Simulation summary

crystal	space group	theory	result
RbCu4Cl7	Pmn21	r2SCAN+U+rVV10	V_zz(Rb) -0.78 ×10²¹ V/m²; Rb-site field-gradient asymmetry parameter 0.75; modulus of the rubidium nuclear quadrupole coupling e²Qq/h 2.52 MHz; maximum rubidium nuclear quadrupole resonance (NQR) frequency 1.37 MHz
cubic PdRhCr4	F-43m, #216	r2SCAN	V_zz(Pd) -2.02 ×10²¹ V/m²; Pd-site field-gradient asymmetry parameter 0.00; modulus of the palladium nuclear quadrupole coupling e²Qq/h 32.2 MHz; maximum palladium nuclear quadrupole resonance (NQR) frequency 9.67 MHz
rhombohedral Ga3TlK2F12	R-3m, #166	r2SCAN	V_zz(Ga) -9.69 ×10²¹ V/m²; Ga-site field-gradient asymmetry parameter 0.05; modulus of the gallium nuclear quadrupole coupling e²Qq/h 40.1 MHz; maximum gallium nuclear quadrupole resonance (NQR) frequency 20.0 MHz
La2Cu2In	Pbam	r2SCAN	V_zz(In) 9.21 ×10²¹ V/m²; In-site field-gradient asymmetry parameter 0.15; modulus of the indium nuclear quadrupole coupling e²Qq/h 172 MHz; maximum indium nuclear quadrupole resonance (NQR) frequency 28.6 MHz
C7H7FN2S	P21/c	r2SCAN+rVV10	V_zz(S) 21.9 ×10²¹ V/m²; S-site field-gradient asymmetry parameter 0.38; modulus of the sulfur nuclear quadrupole coupling e²Qq/h 36.7 MHz; maximum sulfur nuclear quadrupole resonance (NQR) frequency 18.8 MHz; V_zz(F) 27.3 ×10²¹ V/m²; F-site field-gradient asymmetry parameter 0.16
triclinic C13H9I4N	P-1, #2	r2SCAN+rVV10	V_zz(N) -2.38 ×10²¹ V/m²; N-site field-gradient asymmetry parameter 0.22; modulus of the nitrogen nuclear quadrupole coupling e²Qq/h 1.18 MHz; maximum nitrogen nuclear quadrupole resonance (NQR) frequency 0.947 MHz
Y3GeS2	P-3m1	r2SCAN	V_zz(Ge) 2.40 ×10²¹ V/m²; Ge-site field-gradient asymmetry parameter 0.00; modulus of the germanium nuclear quadrupole coupling e²Qq/h 11.4 MHz; maximum germanium nuclear quadrupole resonance (NQR) frequency 1.89 MHz; V_zz(S) -1.25 ×10²¹ V/m²; S-site field-gradient asymmetry parameter 0.00
Mn5Co	C2/m	r2SCAN	V_zz(Co) -1.65 ×10²¹ V/m²; Co-site field-gradient asymmetry parameter 0.23; modulus of the cobalt nuclear quadrupole coupling e²Qq/h 16.7 MHz; maximum cobalt nuclear quadrupole resonance (NQR) frequency 3.56 MHz
Mg6GaSn2	Immm	r2SCAN	V_zz(Ga) 1.81 ×10²¹ V/m²; Ga-site field-gradient asymmetry parameter 0.73; modulus of the gallium nuclear quadrupole coupling e²Qq/h 7.48 MHz; maximum gallium nuclear quadrupole resonance (NQR) frequency 4.06 MHz; V_zz(Sn) -1.92 ×10²¹ V/m²; Sn-site field-gradient asymmetry parameter 0.39
tetragonal SnIrSr2N	P4/mmm, #123	r2SCAN	V_zz(N) -5.20 ×10²¹ V/m²; N-site field-gradient asymmetry parameter 0.00; modulus of the nitrogen nuclear quadrupole coupling e²Qq/h 2.57 MHz; maximum nitrogen nuclear quadrupole resonance (NQR) frequency 1.93 MHz
monoclinic C8H8BrNOTe	C2/c, #15	r2SCAN+rVV10	V_zz(O) 15.2 ×10²¹ V/m²; O-site field-gradient asymmetry parameter 0.79; modulus of the oxygen nuclear quadrupole coupling e²Qq/h 9.38 MHz; maximum oxygen nuclear quadrupole resonance (NQR) frequency 2.57 MHz; V_zz(N) -12.0 ×10²¹ V/m²; N-site field-gradient asymmetry parameter 0.09
orthorhombic HfY3P4	Cmmm, #65	r2SCAN	V_zz(Hf) -3.19 ×10²¹ V/m²; Hf-site field-gradient asymmetry parameter 0.74; modulus of the hafnium nuclear quadrupole coupling e²Qq/h 260 MHz; maximum hafnium nuclear quadrupole resonance (NQR) frequency 52.5 MHz
C11H11FO2	P21	r2SCAN+rVV10	V_zz(F) 27.4 ×10²¹ V/m²; F-site field-gradient asymmetry parameter 0.14
Pd2ZnAl8	C2/m	r2SCAN	V_zz(Pd) -3.14 ×10²¹ V/m²; Pd-site field-gradient asymmetry parameter 0.29; modulus of the palladium nuclear quadrupole coupling e²Qq/h 50.0 MHz; maximum palladium nuclear quadrupole resonance (NQR) frequency 14.8 MHz; V_zz(Zn) -2.80 ×10²¹ V/m²; Zn-site field-gradient asymmetry parameter 0.28
hexagonal barium sulfide	P6_3/mmc, #194	r2SCAN+rVV10	V_zz(Ba) -8.01 ×10²¹ V/m²; Ba-site field-gradient asymmetry parameter 0.00; modulus of the barium nuclear quadrupole coupling e²Qq/h 45.7 MHz; maximum barium nuclear quadrupole resonance (NQR) frequency 22.9 MHz; V_zz(S) -0.73 ×10²¹ V/m²; S-site field-gradient asymmetry parameter 0.00
BaSrPbO4	Cmcm	r2SCAN	V_zz(Ba) -9.29 ×10²¹ V/m²; Ba-site field-gradient asymmetry parameter 0.02; modulus of the barium nuclear quadrupole coupling e²Qq/h 53.0 MHz; maximum barium nuclear quadrupole resonance (NQR) frequency 26.5 MHz; V_zz(Sr) -6.30 ×10²¹ V/m²; Sr-site field-gradient asymmetry parameter 0.05